compound	symmetry	case	method	work function φ [eV]
Ru4 Sn6 Y1 (001)	I-42m	terminated by 2 Sn over 2 Ru	DFT-r2SCAN	4.75
Be1 Rh1 (310)	Pm-3m	-	DFT-r2SCAN	4.45
Eu2CdAs2	Cmc21	(100) surface, ending in Eu2CdAs2 over Eu2CdAs2	r²SCAN+rVV10	3.50
Hf4NbN5	I4/m	(001) surface, 9.0 Å film	DFT-PBEsol	2.38
Ca1 Ga1 In1 Pd2	-	film, in (100) orientation,, approximately 9 Å thick, indexed in the ordered unit cell, with Si on the outermost Ga sites	DFT-PBEsol	3.90
Ca2 P3 Pd2 Pt2 (100)	I-4m2	thickness t = 6.1 Å	DFT-PBEsol	4.20
Gd5In3O	I4/mcm	(101) surface, ending in half a plane of In over 3 Gd	DFT-r2SCAN	3.27
Ca1 Rh2 Si2 (101)	I4/mmm	terminated by Rh over Si	DFT-r2SCAN	4.88